[r²SCAN+D3(BJ)-ATM+SOC] Pt2Pd3Si4 [#156]: average volume per atom = 16 Å³ per atom
[DFT-r2SCAN] GaAl4N5 [#160], temperature: 300, grain: 20: lattice thermal conductivity κ_L in the c direction at 300 K from the phonon BTE with the r2SCAN functional = 58.63 W m⁻¹ K⁻¹
[DFT-r2SCAN] Ag(BF4)F [#15]: elastic constant C44 = 1.8 GPa, elastic constant C55 = 17.8 GPa, elastic constant C66 = 3.1 GPa, elastic constant C15 = -4.2 GPa, elastic constant C25 = 5.0 GPa, elastic constant C35 = 9.6 GPa
[DFT-r2SCAN] FrAgF4 [#71]: Ag–F nearest-neighbor distance = 1.92 Å, Fr–F nearest-neighbor distance = 3.02 Å
[r²SCAN+rVV10] amorphous Zr61Nb39 oxide (remark: a learned potential made the glass; this method failed its lab check; its conductivities tend to be low): AF thermal conductivity at 100 K = 0.460 W m⁻¹ K⁻¹, AF thermal conductivity at 150 K = 0.653 W m⁻¹ K⁻¹, AF thermal conductivity at 200 K = 0.793 W m⁻¹ K⁻¹, AF thermal conductivity at 250 K = 0.893 W m⁻¹ K⁻¹, AF thermal conductivity at 400 K = 1.06 W m⁻¹ K⁻¹, AF thermal conductivity at 500 K = 1.11 W m⁻¹ K⁻¹
[DFT-r2SCAN] La2CuSiN [#11]: occupation n_5d per La atom = 1.8, band center ε_5d − E_F of occupied La states = -2.44 eV, occupation n_4f per La atom = 0.2, band center ε_4f − E_F of occupied La states = -2.03 eV, occupation n_3d per Cu atom = 9.6, band center ε_3d − E_F of occupied Cu states = -3.49 eV
[r²SCAN+rVV10] C13H23BrO [#4]: electric field gradient V_zz at O = -17.4 ×10²¹ V/m², η_Q(O) = 0.89, absolute value of the nuclear quadrupole coupling constant of oxygen = 10.8 MHz, highest nuclear quadrupole resonance frequency of oxygen = 2.90 MHz, electric field gradient V_zz at Br = 63.6 ×10²¹ V/m², η_Q(Br) = 0.03
[r²SCAN+U] CaMnSiO4 [#63]: energy above hull (E_hull) = 44 meV per atom, calculated density = 3.58 g/cm^3 [measured: CaMnSiO4 (glaucochroite (olivine), Pnma): density 3.407 g/cm³ (measured directly, natural mineral)]
[r²SCAN+rVV10] K2GaAs2 [#14]: energy above hull (E_hull) = 0.0 meV per atom, cohesive energy E_c = 2.81 eV/atom, calculated density = 3.21 g/cm^3
[Boltzmann transport with scattering in proportion to the density of states (r²SCAN's bands fitted to HSE06's, with spin-orbit coupling)] Sn4TeS3 [#6], temperature: 600, bands: hse06, doping: 19: S (n_e = 10¹⁹ cm⁻³, T = 600 K, τ⁻¹ ∝ DOS) = -318 uV/K, Seebeck coefficient at 600 K and a hole concentration of 10¹⁹ cm⁻³ (scattering rate proportional to the DOS) = 313 uV/K
[DFT-r2SCAN] Fe4CoCuAs4 [#82]: net magnetic moment μ = 1.2 μB/atom
[DFT-r2SCAN] La3RhGa3Sn2 [P-62m]: formation energy from the elements = -0.8 eV/atom
[DFT-HSE06] CaCuPtSi2 [I-4m2] (remark: without LO-TO splitting): maximum zone-center phonon frequency (no LO-TO splitting) = 403 cm^-1
[DFT-r2SCAN] Sr3Pd2Au2Si4 [Immm]: occupation n_4d per Pd atom = 9.3, band center ε_4d − E_F of occupied Pd states = -3.85 eV, occupation n_5d per Au atom = 9.7, band center ε_5d − E_F of occupied Au states = -5.27 eV, occupation n_3p per Si atom = 3.3, band center ε_3p − E_F of occupied Si states = -2.94 eV
[r²SCAN+rVV10 with HSE06 band edges] ZnGa2O4(110)/InP(110) interface: valence-band offset (ZnGa2O4 minus InP) = -2.44 eV, conduction-band offset (ZnGa2O4 minus InP) = 0.602 eV
[r²SCAN shifted to the HSE06 gap] Pa2OF8 [#12]: direct-transition absorption onset at α = 1 × 10⁴ cm⁻¹ = 5.68 eV, calculated onset–gap separation (E_onset − E_gap) = 0.17 eV, direct-transition absorption onset at α = 10 × 10⁴ cm⁻¹ = 5.81 eV, α_dir(589 nm) = 0.00 per μm, η_max of an ideal 0.5 μm thick solar cell (direct transitions only) = 0.0 %
[MACE-MPA-0 (machine-learned potential)] Ta4WC4 [I4/m]: C44 = 136.2 GPa, polycrystalline Poisson's ratio ν (Hill average) = 0.281, longitudinal sound velocity v_l (polycrystalline) = 5.895 km/s, v_t (polycrystal) = 3.252 km/s, Debye temperature Θ_D from the average sound velocity = 471.6 K
[DFT-r2SCAN] NiPdP [#189]: formation energy from the elements = -0.5 eV/atom
[HSE06 with spin–orbit coupling] AuS [C2/m]: thermopower S (undoped, T = 600 K) = -324 uV/K, thermopower S (undoped, T = 900 K) = -231 uV/K
[optB88-vdW] B2 TiRu [Pm-3m], Mg substituting for Ru, 1 in 16: density of states within about 0.4 eV of the Fermi energy = 0.385 states/eV per atom
[DFT-r2SCAN] SrCa2Rh6P6 [#71]: product of resistivity and electron mean free path along the least favourable axis = 27.4 ×10⁻¹⁶ Ω m²
[r²SCAN+rVV10] non-crystalline Ta0.5Ba0.3Al0.2O1.85 (remark: a learned potential made the glass): minimum thermal conductivity at 300 K (Cahill-Pohl model) = 0.68 W m⁻¹ K⁻¹, high-temperature k_min from the Cahill model = 0.72 W m⁻¹ K⁻¹, longitudinal elastic wave speed = 3.90 km/s, shear wave speed = 2.04 km/s
[DFT-r2SCAN] ScPd6In5 [Cmmm]: plasma frequency ω_p = 5.28 eV, Fermi-surface rms average of v_F = 7.57 ×10⁵ m/s, ρλ = 13.8 ×10⁻¹⁶ Ω m², lowest plasma frequency ω_p = 4.83 eV, maximum plasma frequency = 6.01 eV, ρ × λ (best axis) = 11.2 ×10⁻¹⁶ Ω m²
[DFT-r2SCAN] VFeAs2 [#26]: plasma frequency ω_p = 0.97 eV, Fermi-surface rms average of v_F = 1.18 ×10⁵ m/s, ρλ = 71.9 ×10⁻¹⁶ Ω m², lowest plasma frequency ω_p = 0.53 eV, maximum plasma frequency = 1.21 eV, ρ × λ (best axis) = 49.6 ×10⁻¹⁶ Ω m²
[DFT-HSE06] K2BaCd2O4 [#12]: calculated bandgap = 2.8 eV
[DFT-r2SCAN] NiIr3 [I4/mmm]: calculated density = 19.65 g/cm^3, energy above the lowest-energy combination of other phases = 17 meV per atom, cohesive energy E_c = 6.47 eV/atom, total density of states (TDOS) at E_F = 1.00 per eV per atom
[DFT-r2SCAN] hexagonal Sc3In [#194]: interband contribution to ε_2 at 0.5 eV = 31, interband contribution to ε_2 at 0.75 eV = 30, interband contribution to ε_2 at 1 eV = 29, interband contribution to ε_2 at 1.25 eV = 33, interband contribution to ε_2 at 1.5 eV = 24, interband contribution to ε_2 at 2 eV = 14
[PET-OMat-S (machine-learned potential)] Mg6GeO8 [#225], at a pressure of 3 GPa: average κ_L at 300 K = 13.89 W m⁻¹ K⁻¹, direction-averaged lattice contribution to the thermal conductivity at 300 K with every element isotopically pure = 14.29 W m⁻¹ K⁻¹
[optB88-vdW] A15 V3Ir [#223], strained +4.5% in shear between [110] and [001] (remark: doubtful): density of states within about 0.2 eV of the Fermi energy = 0.767 states/eV per atom
[LDA+U] orthorhombic YTiO3, scandium at the yttrium position (Sc(Y)), site fraction 1/8: total spin magnetic moment of the cell = 8 Bohr magnetons, highest spin moment of any atom = 0.860 Bohr magnetons
[DFT-r2SCAN] O substituting for As at the Al(001)/GaAs(001) interface, As-terminated, at a coverage of 1.56 × 10¹⁴ atoms cm⁻² (remark: a nearly equal site gives another shift; an idealized interface; this method failed its lab check on Si and Ge): ΔE_seg (GaAs bulk → interface) = -1.26 eV, ΔΦ_Bn (doped − undoped) = -0.25 eV
[DFT-HSE06] SnP3 (tin triphosphide) [#25] (remark: without LO-TO splitting): maximum zone-center phonon frequency (no LO-TO splitting) = 397 cm^-1